Crystal, Space group, Theory, Remark, Result
Ag2BaSiSe3S, P1, r2SCAN and r2SCAN+rVV10, signs depend on the cell's orientation, r41 -0.40 pm/V; r42 0.39 pm/V; r23 0.38 pm/V; r63 -0.34 pm/V; r52 0.26 pm/V; r51 -0.25 pm/V
aluminium antimonate, I4_1md, r2SCAN, signs depend on the cell's orientation, r13 0.29 pm/V; r51 -0.17 pm/V; r33 0.08 pm/V
CuGeON, Pmc2_1, r2SCAN, signs depend on the cell's orientation, r23 1.21 pm/V; r33 -1.20 pm/V; r42 0.55 pm/V; r51 0.36 pm/V; r13 0.26 pm/V
51R-carborundum, R3m, r2SCAN, signs depend on the cell's orientation, r51 0.27 pm/V; r13 0.25 pm/V; r33 -0.08 pm/V; r22 -0.03 pm/V
InYSeS, P-6m2, r2SCAN and r2SCAN+rVV10, signs depend on the cell's orientation, r22 -1.04 pm/V
BaSrMgBi2, Cmc21, r2SCAN and r2SCAN+rVV10, signs depend on the cell's orientation, r23 -2.08 pm/V; r33 2.05 pm/V; r42 -1.34 pm/V; r13 -1.14 pm/V; r51 -0.06 pm/V
VZn2IO7, Pc, r2SCAN, signs depend on the cell's orientation, r13 -1.61 pm/V; r62 0.88 pm/V; r53 -0.53 pm/V; r11 0.03 pm/V
Cu3POSe3, Cm, r2SCAN, signs depend on the cell's orientation, r31 -6.86 pm/V; r53 -6.79 pm/V; r11 -2.96 pm/V; r23 -1.26 pm/V; r42 1.14 pm/V; r13 -1.04 pm/V
Ba4Si2Te5Se3, P1, r2SCAN and r2SCAN+rVV10, signs depend on the cell's orientation, r32 -0.43 pm/V; r33 0.41 pm/V; r13 -0.28 pm/V; r62 -0.24 pm/V; r42 -0.22 pm/V; r11 0.22 pm/V
Ge2OF4, Cc, r2SCAN and r2SCAN+rVV10, signs depend on the cell's orientation, r31 -2.42 pm/V; r23 1.76 pm/V; r21 1.36 pm/V; r51 -0.29 pm/V
diarsenic pentasulfide, Fdd2, r2SCAN and r2SCAN+rVV10, signs depend on the cell's orientation, r51 -5.33 pm/V; r13 -4.97 pm/V; r33 -2.12 pm/V; r42 0.30 pm/V; r23 0.12 pm/V
Ag2TeSeS2, Cc, r2SCAN and r2SCAN+rVV10, signs depend on the cell's orientation, r33 12.6 pm/V; r23 5.48 pm/V; r42 5.33 pm/V; r31 -4.80 pm/V; r53 -4.56 pm/V; r13 4.23 pm/V